DFT results

Y2NiP2 (P63/mmc) | DFT-r2SCAN | unscreened Drude plasma energy: 2.70 eV | minimum unscreened plasma energy over polarizations: 1.77 eV | lowest-energy plasmon: 16.74 eV | solar absorptance of an opaque sample: 58 % | light transmittance τ$_v$ of a 10 nm layer: 38 % | hyperbolic bandwidth: 0.21 eV
Mg-Zr-Zn compound MgZr$_3$Zn$_4$ (#139) | DFT-r2SCAN | unscreened Drude plasma energy: 2.87 eV | minimum unscreened plasma energy over polarizations: 2.43 eV | lowest-energy plasmon: 14.91 eV | solar absorptance of an opaque sample: 44 % | light transmittance τ$_v$ of a 10 nm layer: 21 % | hyperbolic bandwidth: 0.00 eV
Ti-Nb-W-Zn compound TiNbWZn (#99) | DFT-r2SCAN | unscreened Drude plasma energy: 3.89 eV | minimum unscreened plasma energy over polarizations: 3.55 eV | lowest-energy plasmon: 20.20 eV | solar absorptance of an opaque sample: 42 % | light transmittance τ$_v$ of a 10 nm layer: 19 % | hyperbolic bandwidth: 0.00 eV
calcium lutetium selenide Ca$_2$LuSe$_3$ (#164) | DFT-r2SCAN | unscreened Drude plasma energy: 3.41 eV | minimum unscreened plasma energy over polarizations: 1.77 eV | lowest-energy plasmon: 1.75 eV | onset of interband transitions: 0.78 eV | width of the transparency window above the plasmon: 1.71 eV | solar absorptance of an opaque sample: 62 %
Sr-In-Ga compound SrIn$_5$Ga$_2$ (#71) | DFT-r2SCAN | unscreened Drude plasma energy: 5.53 eV | minimum unscreened plasma energy over polarizations: 3.87 eV | lowest-energy plasmon: 11.19 eV | plasmonic quality factor −ε$_1$/ε$_2$ at 633 nm: 0.53 | solar absorptance of an opaque sample: 26 % | light transmittance τ$_v$ of a 10 nm layer: 12 %
Ca2Ni3Si2 (Pmma) | DFT-r2SCAN | unscreened Drude plasma energy: 3.04 eV | minimum unscreened plasma energy over polarizations: 1.36 eV | lowest-energy plasmon: 14.26 eV | plasmonic quality factor −ε$_1$/ε$_2$ at 633 nm: 0.32 | solar absorptance of an opaque sample: 42 % | light transmittance τ$_v$ of a 10 nm layer: 35 %
Sr-Cu-Ga-Al compound Sr$_2$Cu$_3$GaAl$_4$ (#115) | DFT-r2SCAN | unscreened Drude plasma energy: 5.11 eV | minimum unscreened plasma energy over polarizations: 3.67 eV | lowest-energy plasmon: 12.81 eV | plasmonic quality factor −ε$_1$/ε$_2$ at 633 nm: 0.33 | solar absorptance of an opaque sample: 33 % | light transmittance τ$_v$ of a 10 nm layer: 28 %
La2AuAl3 (Fmmm) | DFT-r2SCAN | unscreened Drude plasma energy: 2.89 eV | minimum unscreened plasma energy over polarizations: 2.43 eV | lowest-energy plasmon: 12.66 eV | solar absorptance of an opaque sample: 46 % | light transmittance τ$_v$ of a 10 nm layer: 30 % | hyperbolic bandwidth: 0.00 eV
312 MAX phase C$_2$Hf$_3$Sn | DFT-r2SCAN | unscreened Drude plasma energy: 4.66 eV | minimum unscreened plasma energy over polarizations: 3.98 eV | lowest-energy plasmon: 19.38 eV | plasmonic quality factor −ε$_1$/ε$_2$ at 633 nm: 0.00 | solar absorptance of an opaque sample: 46 % | light transmittance τ$_v$ of a 10 nm layer: 28 %
Cu-Zn-Al compound Cu$_{10}$ZnAl$_6$ (#162) | DFT-r2SCAN | unscreened Drude plasma energy: 5.76 eV | minimum unscreened plasma energy over polarizations: 5.49 eV | lowest-energy plasmon: 15.86 eV | plasmonic quality factor −ε$_1$/ε$_2$ at 633 nm: 0.18 | solar absorptance of an opaque sample: 30 % | light transmittance τ$_v$ of a 10 nm layer: 20 %
YPd (Cmcm) | DFT-r2SCAN | unscreened Drude plasma energy: 4.76 eV | minimum unscreened plasma energy over polarizations: 3.61 eV | lowest-energy plasmon: 11.40 eV | plasmonic quality factor −ε$_1$/ε$_2$ at 633 nm: 0.20 | solar absorptance of an opaque sample: 43 % | light transmittance τ$_v$ of a 10 nm layer: 32 %
Y-Ag-In compound YAgIn (#62) | DFT-r2SCAN | unscreened Drude plasma energy: 3.77 eV | minimum unscreened plasma energy over polarizations: 3.36 eV | lowest-energy plasmon: 11.75 eV | plasmonic quality factor −ε$_1$/ε$_2$ at 633 nm: 0.31 | solar absorptance of an opaque sample: 44 % | light transmittance τ$_v$ of a 10 nm layer: 41 %
half-Heusler AuMgSn (#216) | DFT-r2SCAN | unscreened Drude plasma energy: 6.78 eV | lowest-energy plasmon: 2.13 eV | width of the transparency window above the plasmon: 0.00 eV | plasmonic quality factor −ε$_1$/ε$_2$ at 633 nm: 1.3 | solar absorptance of an opaque sample: 34 % | light transmittance τ$_v$ of a 10 nm layer: 69 %
Mo-Cr-Ga compound Mo$_5$CrGa$_2$ (#115) | DFT-r2SCAN | unscreened Drude plasma energy: 3.75 eV | minimum unscreened plasma energy over polarizations: 3.58 eV | lowest-energy plasmon: 21.63 eV | solar absorptance of an opaque sample: 38 % | light transmittance τ$_v$ of a 10 nm layer: 13 % | hyperbolic bandwidth: 0.00 eV
Li-Pa-Ni compound LiPaNi$_4$ (#216) | DFT-r2SCAN | unscreened Drude plasma energy: 1.54 eV | lowest-energy plasmon: 10.50 eV | solar absorptance of an opaque sample: 41 % | light transmittance τ$_v$ of a 10 nm layer: 18 % | interband ε$_2$ averaged over 800–2500 nm: 48
Y-Au-Al compound Y$_3$Au$_4$Al$_7$ (#12) | DFT-r2SCAN | unscreened Drude plasma energy: 3.68 eV | minimum unscreened plasma energy over polarizations: 2.67 eV | lowest-energy plasmon: 14.89 eV | plasmonic quality factor −ε$_1$/ε$_2$ at 633 nm: 0.22 | solar absorptance of an opaque sample: 39 % | light transmittance τ$_v$ of a 10 nm layer: 24 %
calcium rhodium tin silicide Ca$_3$Rh$_9$Sn$_3$Si$_2$ (#189) | DFT-r2SCAN | unscreened Drude plasma energy: 2.37 eV | minimum unscreened plasma energy over polarizations: 1.84 eV | lowest-energy plasmon: 12.52 eV | solar absorptance of an opaque sample: 46 % | light transmittance τ$_v$ of a 10 nm layer: 26 % | hyperbolic bandwidth: 0.00 eV
AuZnIn2 (Amm2) | DFT-r2SCAN | unscreened Drude plasma energy: 8.28 eV | minimum unscreened plasma energy over polarizations: 7.82 eV | lowest-energy plasmon: 10.86 eV | plasmonic quality factor −ε$_1$/ε$_2$ at 633 nm: 1.4 | solar absorptance of an opaque sample: 17 % | light transmittance τ$_v$ of a 10 nm layer: 15 %
scandium niobium carbide Sc$_2$NbC$_2$ (#166) | DFT-r2SCAN | unscreened Drude plasma energy: 3.75 eV | minimum unscreened plasma energy over polarizations: 2.05 eV | lowest-energy plasmon: 16.03 eV | solar absorptance of an opaque sample: 51 % | light transmittance τ$_v$ of a 10 nm layer: 39 % | hyperbolic bandwidth: 0.00 eV
La-Sc-Zr-Pt compound La$_2$ScZrPt$_2$ (#72) | DFT-r2SCAN | unscreened Drude plasma energy: 3.50 eV | minimum unscreened plasma energy over polarizations: 3.23 eV | lowest-energy plasmon: 12.01 eV | plasmonic quality factor −ε$_1$/ε$_2$ at 633 nm: 0.05 | solar absorptance of an opaque sample: 45 % | light transmittance τ$_v$ of a 10 nm layer: 26 %
Mn-Co-Zn compound Mn$_2$Co$_3$Zn$_3$ (#47) | DFT-r2SCAN | unscreened Drude plasma energy: 4.91 eV | minimum unscreened plasma energy over polarizations: 4.33 eV | lowest-energy plasmon: 14.42 eV | plasmonic quality factor −ε$_1$/ε$_2$ at 633 nm: 0.24 | solar absorptance of an opaque sample: 38 % | light transmittance τ$_v$ of a 10 nm layer: 24 %
La-Au-Zn-In compound LaAuZnIn (#216) | DFT-r2SCAN | unscreened Drude plasma energy: 6.07 eV | lowest-energy plasmon: 12.36 eV | plasmonic quality factor −ε$_1$/ε$_2$ at 633 nm: 1.0 | solar absorptance of an opaque sample: 33 % | light transmittance τ$_v$ of a 10 nm layer: 35 % | interband ε$_2$ averaged over 800–2500 nm: 35
Sc-Pd-Ag-Ga compound Sc$_4$Pd$_2$AgGa (#166) | DFT-r2SCAN | unscreened Drude plasma energy: 4.49 eV | minimum unscreened plasma energy over polarizations: 4.27 eV | lowest-energy plasmon: 12.43 eV | plasmonic quality factor −ε$_1$/ε$_2$ at 633 nm: 0.28 | solar absorptance of an opaque sample: 43 % | light transmittance τ$_v$ of a 10 nm layer: 51 %
zirconium copper germanide Zr$_3$Cu$_4$Ge$_6$ (#139) | DFT-r2SCAN | unscreened Drude plasma energy: 3.62 eV | minimum unscreened plasma energy over polarizations: 2.41 eV | lowest-energy plasmon: 17.45 eV | plasmonic quality factor −ε$_1$/ε$_2$ at 633 nm: 0.07 | solar absorptance of an opaque sample: 41 % | light transmittance τ$_v$ of a 10 nm layer: 21 %